Task: estimate the DFT-r2SCAN result for MgCdS2 in R-3m.
Answer: formation energy relative to the convex hull 60 meV per atom, atomisation energy per atom 3.36 eV/atom and D$_{calc}$ 4.38 g/cm3

Task: estimate the r2SCAN with spin–orbit coupling result for CuGa2AsS2 in I-4m2 (remark: The undoped crystal's own electrons and holes change the coefficient by 10 μV/K or more up to 10¹⁹ per cm³ at 600 K and up to 10¹⁹ at 900 K, and the second set's often at heavier doping and lower temperature too. Those values, of which some even have their sign reversed, hang on the gap, and on giving electrons and holes the same relaxation time. r2SCAN usually makes a gap too narrow. HSE06 gives these bands a gap of 1.14 eV).
Answer: intrinsic thermopower at 300 K with a scattering rate proportional to the density of states -640 μV K⁻¹, intrinsic thermopower at 600 K with a scattering rate proportional to the density of states -305 μV K⁻¹ and intrinsic thermopower at 900 K with a scattering rate proportional to the density of states -197 μV K⁻¹

Q: What does DFT-r2SCAN give for VAl$_2$O$_5$ in C2/c?
A: The largest local moment is 0.78 Bohr magnetons, the magnetic polarization J is 0.00 T and the energy gain of the FM state over the most stable alternative spin configuration is -3 meV per magnetic atom.

Task: estimate the r2SCAN with HSE06 band edges result for a N self-interstitial (N$_\text{i}$) in chalcopyrite BeSiN$_2$ in I$\bar{4}$2d (in the growth that favours it most) (remark: further charges may be stable).
Answer: formation energy with the Fermi level at midgap 6.95 eV

Task: estimate the DFT-r2SCAN result for Nb2V3Fe in P63/mmc.
Answer: interband ε$_2$ at 3 eV 20 and interband ε$_2$ at 5 eV 12

Task: estimate the symmetry alone (an inversion centre) result for Hf$_3$ScN$_2$ in P$\bar{3}$m1.
Answer: r2SCAN mean spin splitting at E$_F$ 0.000 meV

Task: estimate the DFT-PBEsol result for CaRb$_2$Se$_2$O$_8$ in R$\bar{3}$m (-0.75% biaxial strain in the (0001) plane).
Answer: strain energy 0.681 meV per atom and average in-plane stress (tensile positive) -0.701 GPa

Task: estimate the DFT-r2SCAN result for Mg4PdPt2 in R-3m.
Answer: 4d-projected local density of states at the Fermi level per eV per palladium atom 0.13 and 5d-projected local density of states at the Fermi level per eV per platinum atom 0.12

Q: What does r2SCAN+rVV10 give for Sr2GeP2 in P21/c?
A: The mean atomic volume is 25.7 A^3/atom.

Task: estimate the r2SCAN+U+rVV10 result for BaMnSn2F8 in P-1.
Answer: ratio of bulk modulus to shear modulus 2.72, P-wave velocity V$_P$ 3.15 km/s, shear sound velocity 1.57 km/s, average acoustic velocity 1.76 km/s, Debye temperature θ$_D$ 210 K and κ$_L$,min 0.56 W/(m·K)

Task: estimate the r2SCAN with HSE06 band edges result for an O self-interstitial (O$_\text{i}$) in β-TaLi$_3$O$_4$ in C2/c.
Answer: zero-phonon transition energy for hole capture by the q = -2 defect 3.73 eV, lattice reorganization energy λ (h⁺ capture, initial q = -2) 2.18 eV, luminescence band maximum for radiative capture of a hole by the defect with charge -2 1.55 eV and luminescence band width at 300 K for capture of a hole by the defect with charge -2 0.87 eV

Task: estimate the Boltzmann equation in PET-MAD, on a structure that the potential relaxed and DFT didn't result for RaCd2Sb2 in Pnma (temperature: 300).
Answer: off-diagonal fraction κ$_{OD}$/κ$_L$ at 300 K (phonon Boltzmann transport, MLFF) 16.04 %, τ$_{4ph}$⁻¹/τ$_{tot}$⁻¹ for heat-carrying phonons at T = 300 K (machine-learned potential, Boltzmann equation) 13.7 %, thermal-conductivity-weighted median phonon mean free path at 300 K from the BTE with a machine-learning interatomic potential 13.4 nm, aa component of the lattice thermal conductivity tensor at 300 K (phonon Boltzmann equation, ML interatomic potential) 0.54 W/(m·K), BTE-calculated LTC along the b axis at 300 K using a machine-learning force field (MLFF) 0.84 W/(m·K) and κ$_L$ along c at 300 K (MLIP-BTE) 0.53 W/(m·K)

Task: estimate the DFT-r2SCAN result for rhombohedral IrK₂O₇Pr₂ in R-3c, #167.
Answer: total mag. moment w/o 4f contribution 0.00 μB per formula unit

Task: estimate the DFT-r2SCAN result for ZrCuTlF$_7$ in Cmcm.
Answer: ΔH$_f$ -2.96 eV/atom

Task: estimate the r2SCAN+rVV10 result for bayerite (AlO$_3$H$_3$).
Answer: incompressibility 63 GPa
Experiment gives AlO3H3 (phase not stated) a bulk modulus of 49 GPa.

Q: What does DFT-r2SCAN give for Hf3GeC2 in P63/mmc?
A: The ΔH$_f$ is -1.05 eV/atom.

Q: What does DFT-PBEsol give for a neutral Pb self-interstitial (Pb$_\text{i}$) in Pb$_6$SSe$_3$Te$_2$ in C2/m (36-atom cell) (remark: doubtful)?
A: The computed largest E$_g$ near the Fermi energy is 0.339 eV.

Q: What does DFT-r2SCAN give for Ir$_4$Ti$_3$Sc in P4/mmm?
A: The zz component of the Sc electric-field-gradient tensor in its principal axis system is -0.83 ×10²¹ V/m², the Sc-site field-gradient asymmetry parameter is 0.00, the absolute value of the nuclear quadrupole coupling constant of scandium is 4.44 MHz and the Sc NQR frequency ν$_{NQR}$ (highest line) is 0.951 MHz.

Q: What does DFT-PBEsol give for Hg$_2$Cd$_2$Se$_3$Te in P3m1?
A: The mean atomic volume is 29.9 A^3/atom.

Task: estimate the DFT-r2SCAN result for HgZnRb$_2$F$_6$ in Fm$\bar{3}$m.
Answer: ΔH$_f$ -2.51 eV/atom

Q: What does MS-B86bl give for a thin (100)-oriented layer of AlGaAu$_2$Ca (about 8 Å thick)?
A: The electronic DOS in a window of about ±0.2 eV centered on the Fermi energy is 0.552 states/eV per atom.

Task: estimate the DFT-r2SCAN result for rhombohedral Ca3SiO5 in R3m (remark: signs depend on the cell's orientation).
Answer: piezoelectric stress coefficient e$_{15}$ -0.07 C/m2, piezoelectric stress coefficient e$_{22}$ -0.07 C/m2, piezoelectric stress coefficient e$_{31}$ 0.34 C/m2 and piezoelectric stress coefficient e$_{33}$ 0.33 C/m2

Task: estimate the DFT-r2SCAN result for HfLi$_2$F$_6$ in P$\bar{3}$1m.
Answer: rms vibrational amplitude of lithium in the c direction at 298 K 0.126 Å, Li RMS displacement ⊥ c at 298 K 0.115 Å, rms vibrational amplitude of hafnium in the c direction at 298 K 0.068 Å, Hf RMS displacement ⊥ c at 298 K 0.078 Å, rms vibrational amplitude of fluorine in the c direction at 298 K 0.103 Å and F RMS displacement ⊥ c at 298 K 0.102 Å

Task: estimate the DFT-r2SCAN result for CaLa2Pd4Ga2 in C2/m.
Answer: average Bader volume per Ca atom 15.1 Å³, average Bader volume per La atom 23.2 Å³, average Bader volume per Pd atom 24.1 Å³ and average Bader volume per Ga atom 20.1 Å³

Q: What does DFT-r2SCAN give for InY$_3$ in Pm$\bar{3}$m?
A: The zz component of the Y electric-field-gradient tensor in its principal axis system is 0.69 ×10²¹ V/m², the Y-site field-gradient asymmetry parameter is 0.00 and the zz component of the In electric-field-gradient tensor in its principal axis system is 0.00 ×10²¹ V/m².

Q: What does r2SCAN+rVV10 give for the (0001) surface plane of ScRbO$_2$ in P6$_3$/mmc?
A: The surface ionization potential (semilocal DFT) is 1.36 eV and the surface electron affinity E$_{ea}$ calculated with a semilocal XC functional is -2.62 eV.

Task: estimate the r2SCAN+rVV10 with HSE06 band edges result for the BaSiF$_6$(11$\bar{2}$0) [R$\bar{3}$m]/CaO(100) [Fm$\bar{3}$m] interface.
Answer: VBO (BaSiF$_6$ − CaO) -4.44 eV and CBO (BaSiF$_6$ − CaO) 0.565 eV

Task: estimate the DFT-PBEsol result for Ga$_2$MgGeN$_4$ in Pmm2 (on the lattice of MgGa2SnN4).
Answer: incompressibility 111 GPa

Task: estimate the r2SCAN+rVV10 result for the (0001) surface plane of DyNaS$_2$ in R$\bar{3}$m.
Answer: specific surface energy 0.69 J/m²

Task: estimate the DFT-r2SCAN result for La$_2$PN in P2/c (at 600 K).
Answer: a-axis lattice thermal conductivity of a single 100 nm grain 1.1 W/(m·K), lattice thermal conductivity along the b axis within a single 100 nm grain 0.99 W/(m·K) and c-axis lattice thermal conductivity of a single 100 nm grain 1.9 W/(m·K)

Q: What does HSE06 with spin–orbit coupling give for Sn$_2$Ba$_4$O in P2$_1$/m?
A: The undoped σ/τ along the least conducting axis at 300 K is 3.0 ×10¹⁸ per Ω m s, the undoped σ/τ along the least conducting axis at 600 K is 4.5 ×10¹⁸ per Ω m s and the undoped σ/τ along the least conducting axis at 900 K is 5.3 ×10¹⁸ per Ω m s.

Task: estimate the DFT-r2SCAN result for AlCr$_2$W in Imm2.
Answer: zz component of the W electric-field-gradient tensor in its principal axis system -9.56 ×10²¹ V/m², W-site field-gradient asymmetry parameter 0.85, zz component of the Al electric-field-gradient tensor in its principal axis system 0.93 ×10²¹ V/m², Al-site field-gradient asymmetry parameter 0.28, absolute value of the nuclear quadrupole coupling constant of aluminum 3.30 MHz and Al NQR frequency ν$_{NQR}$ (highest line) 0.974 MHz